According to r²SCAN, Sr2Ti2O5 (strontium titanium oxide) (P4/mmm, #123) has a cell volume V (Z = 1) of 117.3 Å³.
At the MACE-MPA-0 (machine-learned potential) level, intermetallic Ta3Mn8Mg (P3m1, #156) shows a volume of the unit cell of 157.3 Å³ and a number of formula units Z of 1.
According to GFN1-xTB (tight binding), TiC (titanium carbide) (P6_3/mmc, #194) has a volume of the unit cell (4 atoms) of 46.32 Å³ and a volume per atom of 11.58 Å³.
According to GGA-PBE, NpPd2Sb2 (neptunium palladium antimonide) (I4/mmm, #139) has a cell volume V (10 atoms) of 225.8 Å³.
According to DFT-LDA, Pd2Ga2Ge (palladium gallium germanide) (P-3m1, #164) has a unit cell volume (5 atoms) of 79.68 Å³ and a volume per atom of 15.94 Å³.
According to PET-OMat-S (machine-learned potential), Li6Ce2BiAs3 (lithium cerium bismuth arsenide) (Cm, #8) has a unit cell volume of 477.5 Å³ and a number of formula units Z of 2.
According to PET-OMat-S (machine-learned potential), intermetallic TaRuNiAl (P4mm, #99) has a unit cell volume (Z = 1) of 56.91 Å³.
According to r²SCAN, Ba2Sc2Se5 (Ima2) has a cell volume (36 atoms) of 1124 Å³.
According to GGA-PBEsol, AuBiS2 (gold bismuth sulfide) (P3m1, #156) has a unit-cell volume (4 atoms) of 104.1 Å³.
According to HSE, intermetallic AgAl (P2_1/m, #11) has a volume of the conventional unit cell (Z = 4) of 136.6 Å³.
According to r2SCAN+rVV10, sillenite Bi12TiO20 has a cell volume (66 atoms) of 1042 Å³.
According to r²SCAN, intermetallic LaCoAl (C2/m, #12) has a cell volume V (Z = 4) of 241.8 Å³.